According to r2SCAN+DMFT at 600 K with a fixed double counting, HfTi5C6 (No. 12) has a percentage of magnetic-ion-derived states at the poorer edge of the DMFT gap E_g, reported as 0 if E_g is zero or set by a wide band of 0.00 %.
According to r2SCAN+DMFT at 600 K with a fixed double counting, Ac4Fe4NiGe7 (No. 8) (double counting: fixed, bands: r2scan, kelvin: 600) has a percentage of magnetic-ion-derived states at the poorer edge of the DMFT gap E_g, reported as 0 if E_g is zero or set by a wide band of 0.00 %.
According to PBEsol+DMFT at 600 K with a fixed double counting, CoPdSi (No. 189) (double counting: fixed, bands: pbesol, kelvin: 600) has a percentage of magnetic-ion-derived states at the poorer edge of the DMFT gap E_g, reported as 0 if E_g is zero or set by a wide band of 0.00 %.
According to PBEsol+DMFT at 600 K, Ti8N5 (R-3m) (double counting: following, bands: pbesol, kelvin: 600) has a percentage of magnetic-ion-derived states at the poorer edge of the DMFT gap E_g, reported as 0 if E_g is zero or set by a wide band of 0.00 %.
At the r2SCAN+DMFT at 600 K level, Ac2CoN2 (No. 139) (double counting: following, bands: r2scan, kelvin: 600) shows a percentage of magnetic-ion-derived states at the poorer edge of the DMFT gap E_g, reported as 0 if E_g is zero or set by a wide band of 0.00 %.
According to r2SCAN+DMFT at 600 K with U = 5.5 eV, J = 0.64 eV and a fixed double counting, Ca2HfCrC2N2 (P63/mmc) (u: 5.5, j: 0.64, double counting: fixed, bands: r2scan, kelvin: 600) has a percentage of magnetic-ion-derived states at the poorer edge of the DMFT gap E_g, reported as 0 if E_g is zero or set by a wide band of 0.00 %.
According to PBEsol+DMFT at 600 K with a fixed double counting, Ni2Pd9AgTe2 (No. 123) (double counting: fixed, bands: pbesol, kelvin: 600) has a percentage of magnetic-ion-derived states at the poorer edge of the DMFT gap E_g, reported as 0 if E_g is zero or set by a wide band of 0.00 %.
At the r2SCAN+DMFT at 600 K level, LiV2Mo4N8 (Pbam) (double counting: following, bands: r2scan, kelvin: 600) shows a percentage of magnetic-ion-derived states at the poorer edge of the DMFT gap E_g, reported as 0 if E_g is zero or set by a wide band of 0.00 %.
At the PBEsol+DMFT at 600 K level, SrRu3O9 (No. 164) (double counting: following, bands: pbesol, kelvin: 600) shows a percentage of magnetic-ion-derived states at the poorer edge of the DMFT gap E_g, reported as 0 if E_g is zero or set by a wide band of 0.00 %.
According to r2SCAN+DMFT at 600 K with a fixed double counting, CoNi6 (No. 187) (double counting: fixed, bands: r2scan, kelvin: 600) has a percentage of magnetic-ion-derived states at the poorer edge of the DMFT gap E_g, reported as 0 if E_g is zero or set by a wide band of 0.00 % and a site-averaged persistent magnetic moment μ_Co in DMFT of 1.46 μ_B.
According to PBEsol+DMFT at 600 K, Mg5Mn3O8 (R-3m) (double counting: following, bands: pbesol, kelvin: 600) has a percentage of magnetic-ion-derived states at the poorer edge of the DMFT gap E_g, reported as 0 if E_g is zero or set by a wide band of 0.00 %.
At the r2SCAN+DMFT at 600 K with a fixed double counting level, Fe3CoAl4 (No. 65) (double counting: fixed, bands: r2scan, kelvin: 600) shows a percentage of magnetic-ion-derived states at the poorer edge of the DMFT gap E_g, reported as 0 if E_g is zero or set by a wide band of 0.00 %.
At the PBEsol+DMFT at 600 K with a fixed double counting level, L21 ScCo2Ge (double counting: fixed, bands: pbesol, kelvin: 600) shows a percentage of magnetic-ion-derived states at the poorer edge of the DMFT gap E_g, reported as 0 if E_g is zero or set by a wide band of 0.00 %.
At the PBEsol+DMFT at 600 K level, PdCrSbO6 (No. 102) shows a percentage of magnetic-ion-derived states at the poorer edge of the DMFT gap E_g, reported as 0 if E_g is zero or set by a wide band of 12 %.
At the PBEsol+DMFT at 600 K with a fixed double counting level, Sc4Ni2Tl5 (P2/m) shows a percentage of magnetic-ion-derived states at the poorer edge of the DMFT gap E_g, reported as 0 if E_g is zero or set by a wide band of 0.00 %.
According to r2SCAN+DMFT at 600 K with a fixed double counting, V5Rh3 (No. 115) (double counting: fixed, bands: r2scan, kelvin: 600) has a percentage of magnetic-ion-derived states at the poorer edge of the DMFT gap E_g, reported as 0 if E_g is zero or set by a wide band of 0.00 %.
According to r2SCAN+DMFT at 600 K with a fixed double counting, Ti4MnBi2 (I4/mcm) (double counting: fixed, bands: r2scan, kelvin: 600) has a percentage of magnetic-ion-derived states at the poorer edge of the DMFT gap E_g, reported as 0 if E_g is zero or set by a wide band of 0.00 %.
According to r2SCAN+DMFT at 600 K with U = 3.1 eV and J = 0.48 eV, Sr4Nb3O10 (No. 139) (u: 3.1, j: 0.48, double counting: following, bands: r2scan, kelvin: 600) has a percentage of magnetic-ion-derived states at the poorer edge of the DMFT gap E_g, reported as 0 if E_g is zero or set by a wide band of 0.00 %.
According to PBEsol+DMFT at 600 K with a fixed double counting, Hf2Mn2Fe2Si5 (No. 72) (double counting: fixed, kelvin: 600) has a percentage of magnetic-ion-derived states at the poorer edge of the DMFT gap E_g, reported as 0 if E_g is zero or set by a wide band of 0.00 %.
At the r2SCAN+DMFT at 600 K with a fixed double counting level, Hf2VRu3 (No. 164) (double counting: fixed, bands: r2scan, kelvin: 600) shows a percentage of magnetic-ion-derived states at the poorer edge of the DMFT gap E_g, reported as 0 if E_g is zero or set by a wide band of 0.00 %.
At the r2SCAN+DMFT at 600 K level, NaGdCu2F8 (No. 97) shows a percentage of magnetic-ion-derived states at the poorer edge of the DMFT gap E_g, reported as 0 if E_g is zero or set by a wide band of 79 %.
According to PBEsol+DMFT at 600 K with a fixed double counting, Rh3V2O10 (No. 136) (double counting: fixed, bands: pbesol, kelvin: 600) has a percentage of magnetic-ion-derived states at the poorer edge of the DMFT gap E_g, reported as 0 if E_g is zero or set by a wide band of 0.00 %.
According to r2SCAN+DMFT at 600 K with a fixed double counting, Zr3NbC4 (No. 166) has a percentage of magnetic-ion-derived states at the poorer edge of the DMFT gap E_g, reported as 0 if E_g is zero or set by a wide band of 0.00 %.
At the r2SCAN+DMFT at 600 K with a fixed double counting level, Y6Co13Cu5 (No. 38) shows a percentage of magnetic-ion-derived states at the poorer edge of the DMFT gap E_g, reported as 0 if E_g is zero or set by a wide band of 0.00 %.